Simulation summary

GGA-PBEsol gives yttrium palladium boride (Y2Pd6B) (space group No. 225) a magnetic moment of 0.00 μB per formula unit.
GGA-PBEsol gives the Ni-Ru compound Ni2Ru (space group No. 10) a total spin moment of 0.20 μB per formula unit.
GGA-PBEsol predicts that the Pd-Co compound Pd5Co (space group No. 123) (remark: not the ground state) has a total spin moment per formula unit of 0.00 μB.
GGA-PBEsol predicts that Mo4CoPtNi2 (space group P4/mmm) (remark: another spin order may be lower) has a magnetic moment of 1.14 μB per formula unit.
r²SCAN+rVV10 gives the Li-Pm-Tl compound Li2PmTl (space group No. 225) (remark: 4f moments left out) a net magnetic moment of 0.00 μB per formula unit.
GGA-PBEsol gives TaNb3Mn2 (space group Fmm2) (remark: another spin order may be lower) a net magnetic moment per f.u. of 0.86 Bohr magnetons.
r²SCAN predicts that inverse perovskite Sc3AlC has a net moment of 0.00 μB/formula unit.
r²SCAN gives the Ba-Au-Bi compound Ba2AuBi2 (space group No. 72) a net moment per formula unit of 0.00 μB.
r²SCAN predicts that lithium yttrium hydride (LiYH4) (space group No. 88) has a magnetic moment of 0.00 μB per formula unit.
r²SCAN+rVV10 gives Sn2SbTe2 (space group No. 31) a total magnetic moment of 0.00 μB per formula unit.
r²SCAN+D4 predicts that N2S3O·H2O (space group No. 1) has a total magnetic moment per formula unit of 0.00 μB.
GGA-PBEsol predicts that iron titanium fluoride (FeTiF6) (space group No. 2) (remark: not the ground state) has a magnetic moment of 0.00 μB per formula unit.